DFT results

Formula & Symmetry & Theory & Mean Bader charge (Ni) [e] & Mean Bader charge (Al) [e] & Mean Bader charge (Si) [e] \\
\hline
Ni$_{2}$Al$_{2}$Si & Pmmn, no. 59 & r2SCAN & -1.86 & 1.91 & -0.11 \\